| crystal | symmetry | functional | remark | result |
|---|---|---|---|---|
| Y12Co6Ge | Im-3 | r2SCAN | - | maximum on-site magnetic moment 0.95 μ_B; saturation magnetization 0.01 T; unsigned degree of spin polarisation at E_F 5 %; E(lowest non-FM order) − E(FM) 11 meV per magnetic atom |
| CaMnF6 | Fm-3m, cubic | OFR2 | - | maximum spin magnetic moment on a single atom 2.664 μ_B |
| HfVGe | I4/mmm, tetragonal | r2SCAN | - | ω_max 307 cm^-1; average phonon frequency 189 cm^-1; Debye temperature θ_D from the average phonon frequency 362 K; largest gap in the vibrational density of states (VDOS) 0 cm^-1; vibrational energy at 0 K 35.1 meV/atom; heat capacity per unit mass at constant volume and 298 K 0.230 J g⁻¹ K⁻¹ |
| TaRuSi | Pnma, orthorhombic | r2SCAN | - | Ta 5d electron count per atom (filled states) 4.0; mean energy of the filled tantalum 5d states measured from the Fermi level -2.82 eV; Ru 4d electron count per atom (filled states) 7.4; mean energy of the filled ruthenium 4d states measured from the Fermi level -3.02 eV; Si 3p electron count per atom (filled states) 2.9; mean energy of the filled silicon 3p states measured from the Fermi level -4.19 eV |
| Ba3LaInW2O12 | R3m, rhombohedral | r2SCAN | - | effective mass of holes in the a–b plane 3.7 m0; hole effective mass along the c axis 3.9 m0 |
| TmMgGa | P-62m | r2SCAN + SOC | The undoped crystal's own electrons and holes change the coefficient by 10 μV/K or more up to 10²⁰ per cm³ at 300 K, up to 10²¹ at 600 K and up to 10²¹ at 900 K, and the second set's often at heavier doping and lower temperature too. Those values, of which some even have their sign reversed, hang on the overlap, and on giving electrons and holes the same relaxation time. r2SCAN can close a real gap. In the DFT code and without spin-orbit coupling, HSE06 gives these bands no gap | intrinsic carrier density at 300 K 3.2e+20 per cm³; intrinsic carrier density at 600 K 3.7e+20 per cm³; intrinsic carrier density at 900 K 4.7e+20 per cm³ |
| PtS(101) grown on Rb2PaF7(20-1) | - | r2SCAN+rVV10 with HSE06 band edges | - | valence band step from Rb2PaF7 to PtS 4.88 eV; conduction band step from Rb2PaF7 to PtS 0.518 eV |
| CoPt5 | Cmmm | MACE-MPA-0 (machine-learned potential) | - | G_VRH 81.79 GPa; Young's modulus (Voigt–Reuss–Hill average) 221.7 GPa; VRH Poisson's ratio 0.355; isotropic aggregate V_P 4.376 km s⁻¹; v_t (polycrystal) 2.072 km s⁻¹; Debye temperature Θ_D from the average sound velocity 281.3 K |
| GeBi2Po4 | R-3m, rhombohedral | r2SCAN+rVV10 | - | ΔE_hull 32 meV/atom; E_coh per atom 2.79 eV/atom; theoretical density 9.22 g/cm³; formation energy with SOC -0.004 eV/atom |
| Sr6P2NBr3 | C2/m, monoclinic | r2SCAN+rVV10 | - | ΔE_hull 27 meV/atom; E_coh per atom 4.05 eV/atom; theoretical density 4.02 g/cm³ |
| AgAuZn6 | P-6m2, hexagonal | r2SCAN | - | average QTAIM charge of Ag -0.40 e; average QTAIM charge of Au -0.89 e; average QTAIM charge of Zn 0.22 e |
| TaTe4 | P4/mcc, tetragonal | PBEsol | - | B_0 39 GPa |